r2SCAN meta-GGA predicts that Mn substituting for Cu in stannite Cu2CdSnS4 (I-42m) (1 in 8) (remark: doubtful: the moment doesn't fit the electron count, so bands are partly filled on this k-mesh) has a net spin moment of the cell of 4.53 μB and a largest spin moment on one atom of 4.271 μB.

DFT (PBEsol) gives Si substituting for P in Zn2PBr (I-42d) (1 in 10) a net spin moment of the cell of 1 μB and a largest spin moment on one atom of 0.190 μB.

r2SCAN meta-GGA predicts that a Ge dopant on a Ga site in titanium gallium fluoride (TiGa2F8) (No. 12) (1 in 6) has a net spin moment of the cell of 1 μB and a largest spin moment on one atom of 0.563 μB.

r2SCAN+D4 gives a Bi dopant on a Se site (site 7 of 7) in magnesium zinc selenide (Mg3Zn4Se7) (No. 160) (1 in 21) a net spin moment of the cell of 1 μB and a largest spin moment on one atom of 0.330 μB.

r2SCAN meta-GGA predicts that a Ta dopant on a Ca site in calcium metavanadate (No. 12) (25% Ta) has a net spin moment of the cell of 3 μB and a largest spin moment on one atom of 0.631 μB.

TASK gives a neutral vacancy on the Ca sublattice in calcium nitride hydride (No. 227) (32-atom cell) a net spin moment of the cell of 2 μB and a largest spin moment on one atom of 0.468 μB.

DFT (PBEsol) predicts that a neutral vacancy on the In sublattice in InAl3P3As (No. 8) (48-atom cell) has a net spin moment of the cell of 0.997 μB and a largest spin moment on one atom of 0.319 μB.

DFT (PBEsol) predicts that Ba4Sr2O5N (No. 1) (middle pair) has a net spin moment of the cell of 2 μB and a largest spin moment on one atom of 0.823 μB.